hcp elemental rhodium (Rh) | LDA | entropy (298.15 K): 31.57 J/(mol K) [expt.: Rh (fcc, Fm-3m): standard entropy 31.8 J/(mol K) (298 K)]
4H-SiC (P63mc) | r2SCAN | entropy (298.15 K): 16.270 J/(mol K) [expt.: SiC (phase not stated): standard entropy 3.95 cal/(mol K) (298 K)]
NiRuSc₂ (P4/mmm) | r2SCAN | entropy (298.15 K): 121.68 J/(mol K)
RuIr2 (P-3m1) | PET-OMAD-S (machine-learned potential) | entropy (298.15 K): 97.53 J/(mol K)
NbHfCN (P4/mmm) | r2SCAN | entropy (298.15 K): 81.08 J/(mol K)
AlAuSe₂ (P4₂/m) | r2SCAN | entropy (298.15 K): 156.84 J/(mol K)
HfSiC₂ (P6₃mc) | PET-OMAD-S (machine-learned potential) | entropy (298.15 K): 71.68 J/(mol K)
PtCoO2 (R-3m) | r2SCAN | entropy (298.15 K): 66.48 J/(mol K)
AlInPAs (R3m) | PET-OMAD-S (machine-learned potential) | entropy (298.15 K): 120.40 J/(mol K)
CaSr₂S₃ (P3̄m1) | r2SCAN | entropy (298.15 K): 191.16 J/(mol K)
SnHgK₂Te₄ (I4̄2m) | PET-OMAD-S (machine-learned potential) | entropy (298.15 K): 396.40 J/(mol K)
TaTi₂Sb (P4/mmm) | PET-OMAD-S (machine-learned potential) | entropy (298.15 K): 131.96 J/(mol K)
α-B (R-3m), at 10 GPa | PET-OMAD-S (machine-learned potential) | entropy (298.15 K): 4.904 J/(mol K) [expt.: B (phase not stated) at ambient pressure: standard entropy 1.4 cal/(mol K)]
C40 chromium disilicide (CrSi2) (P6₂22) | r2SCAN | entropy (298.15 K): 50.64 J/(mol K) [expt.: standard entropy 13.96 cal/(mol K) (298 K)]
Sc₂SbSe (P4/mmm) | PBEsol | entropy (298.15 K): 141.04 J/(mol K)
platinum monoboride (PtB) (P3̄m1) | PET-OMAD-S (machine-learned potential) | entropy (298.15 K): 49.70 J/(mol K)
Mg₂SrP₂ (P3̄m1) | PBEsol | entropy (298.15 K): 136.40 J/(mol K)
Pt₂Nb (I4/mmm) | r2SCAN | entropy (298.15 K): 123.42 J/(mol K)
Ga₂BP₃ (P3m1) | PET-OMAD-S (machine-learned potential) | entropy (298.15 K): 131.76 J/(mol K)
TaPt (P4/mmm) | r2SCAN | entropy (298.15 K): 76.26 J/(mol K)
TlLuS₂ (R3̄m) | PET-OMAD-S (machine-learned potential) | entropy (298.15 K): 179.32 J/(mol K)
LuRbSe₂ (R3̄m) | PET-OMAD-S (machine-learned potential) | entropy (298.15 K): 172.44 J/(mol K)
GaB2NSb2 (P3m1) | r2SCAN | entropy (298.15 K): 126.84 J/(mol K)
RuB (P-6m2) | r2SCAN | entropy (298.15 K): 31.54 J/(mol K)
BaPdAs (P6̄m2) | PBEsol | entropy (298.15 K): 132.30 J/(mol K)
YRbO₂ (R3̄m) | PBEsol | entropy (298.15 K): 106.44 J/(mol K)
YInP2O8 (I-4m2) | PBEsol | entropy (298.15 K): 197.5 J/(mol K) | n∞ (orientational average): 1.857 | extraordinary minus ordinary refractive index: 0.095
trimagnesium dinitride (Mg3N2) (P6₃/mmc) | PET-OMAD-S (machine-learned potential) | entropy (298.15 K): 83.15 J/(mol K) [expt.: Mg3N2 (Ia-3): standard entropy 87.9 J/(mol K) (298 K)]
AlB2-type niobium diboride (NbB2) (P6/mmm) | PBEsol | entropy (298.15 K): 39.03 J/(mol K) [expt.: standard entropy 37.66 J/(mol K) (298 K)]
Nb2MoRu (P4/mmm) | r2SCAN | entropy (298.15 K): 118.08 J/(mol K)
Mg₃Ca (P6₃/mmc) | r2SCAN | entropy (298.15 K): 137.12 J/(mol K)
NiMoTi₂ (P4/mmm) | PET-OMAD-S (machine-learned potential) | entropy (298.15 K): 120.16 J/(mol K)